DFT results

compound & symmetry & method & real part of the complex refractive index at 589 nm with excitonic effects \\
\hline
ordered Ba₀.₅Sr₀.₅ZnO₂ & Amm2 & HSE06+BSE & 2.092 \\